Computed values

K2Pt(NO2)4Cl2 (space group P21/c); DFT (r2SCAN); C46 -1.1 GPa
Y-124 (Y-124); DFT (r2SCAN); C11 285 GPa; C12 78.6 GPa; C13 112 GPa; C22 154 GPa; C23 56.3 GPa; C33 196 GPa
C14H15Cl2NS (space group P-1); r2SCAN+rVV10; C44 8.2 GPa; C55 5.5 GPa; C66 5.3 GPa; C14 0.6 GPa; C15 0.9 GPa; C16 -1.6 GPa
GaO3PS (space group P1); DFT (r2SCAN); C24 -4.3 GPa; C25 0.3 GPa; C26 1.2 GPa; C34 10.4 GPa; C35 2.8 GPa; C36 3.1 GPa
Ba3Si4Zn4 (space group Immm); DFT (r2SCAN); C44 32.6 GPa; C55 46.9 GPa; C66 40.5 GPa
O4SnZr (space group I-4m2); DFT (r2SCAN); C11 321 GPa; C12 98.6 GPa; C13 137 GPa; C33 230 GPa; C44 25.9 GPa; C66 37.2 GPa
CsVP2O7 (space group P21/c); r2SCAN+U; C11 101 GPa; C12 41.2 GPa; C13 34.9 GPa; C22 115 GPa; C23 27.5 GPa; C33 150 GPa
Y5BiP6 (space group C2/m); DFT (r2SCAN); C11 166 GPa; C12 43.6 GPa; C13 56.6 GPa; C22 166 GPa; C23 56.9 GPa; C33 152 GPa
Ag2Ca6Sn7 (space group C2/m); DFT (r2SCAN); C46 -3.5 GPa
CdSiAsP (space group I212121); DFT (r2SCAN); C44 52.8 GPa; C55 51.7 GPa; C66 48.4 GPa
C12H19NNiSi (space group P-1); r2SCAN+rVV10; C24 1.9 GPa; C25 -0.5 GPa; C26 -1.5 GPa; C34 -0.3 GPa; C35 0.7 GPa; C36 0.1 GPa
ZrTiMoO6 (space group Pc); r2SCAN+U and HSE06; C46 -1.1 GPa
Ge2La6RhS14 (space group P1); DFT (r2SCAN); C45 0.4 GPa; C46 -1.0 GPa; C56 0.4 GPa
AsSc4Se4 (space group I4/m); DFT (r2SCAN); C11 138 GPa; C12 21.7 GPa; C13 30.2 GPa; C33 164 GPa; C44 37.2 GPa; C66 45.0 GPa
CaInPt2Si (space group P4/nmm); DFT (r2SCAN); C11 145 GPa; C12 83.4 GPa; C13 109 GPa; C33 180 GPa; C44 36.9 GPa; C66 18.0 GPa
MnO6Sc2Ti (space group P2_1/c); r2SCAN+U; C11 234 GPa; C12 74.5 GPa; C13 55.6 GPa; C22 356 GPa; C23 109 GPa; C33 148 GPa